r2SCAN+rVV10 run on monoclinic Rb2Al2Sb3 (space group C2/m, #12) finished: E_form = -0.40 eV/atom
r2SCAN+rVV10 run on monoclinic Sn2RuSe6 (space group C2/m, #12), ISPIN = 1 finished: E_form = -0.35 eV/atom
SevenNet-l3i5 (machine-learned potential) run on trigonal MgZn5Se4Te2 (space group P31m, #157) finished: E_form = -0.70 eV/atom
revPBE run on orthorhombic Ba3Er2P4S16 (space group Pbcn, #60) finished: E_form = -1.13 eV/atom
GAM run on rhombohedral MgSc2GeO6 (space group R3, #146) (remark: doubtful: it includes the strain energy of another functional's geometry) finished: E_form = -2.41 eV/atom
DFT-HSE06 run on tetragonal Sc2HfZrN4 (space group P4/mmm, #123), (1,1) superlattice (remark: doubtful: it includes the strain energy of another functional's geometry) finished: E_form = -2.07 eV/atom
r2SCAN+U run on monoclinic Sr4Ca4Mn7FeO24 (space group Cm, #8) finished: E_form = -2.47 eV/atom
DFT-r2SCAN run on rhombohedral NiRh4Si2 (space group R-3m, #166) finished: E_form = -0.63 eV/atom
r2SCAN+rVV10 run on trigonal BaMg3(PO4)2(SO4) (space group P-3, #147) finished: E_form = -2.70 eV/atom
r2SCAN+rVV10 run on Cd0.371Mg0.629Se (space group F-43m), random alloy finished: E_form = -1.18 eV/atom
DFT-r2SCAN run on orthorhombic Mn6Rh5Ga (space group Cmmm, #65) finished: E_form = -0.49 eV/atom
DFT-HSE06 run on MgYSn2 (space group I4/mmm) (remark: doubtful: it includes the strain energy of another functional's geometry) finished: E_form = -0.47 eV/atom
r2SCAN+rVV10 run on monoclinic Cs2GaTaSe5 (space group C2, #5) finished: E_form = -1.16 eV/atom
DFT (LDA) run on Si3Sb4 (space group Fd-3m) finished: E_form = 0.38 eV/atom
DFT-r2SCAN run on tetragonal VAgAl2 (space group P4/mmm, #123) finished: E_form = -0.16 eV/atom
DFT-r2SCAN run on tetragonal Yb5Fe4Al17Si6 (space group P4/mmm, #123) finished: E_form = -0.30 eV/atom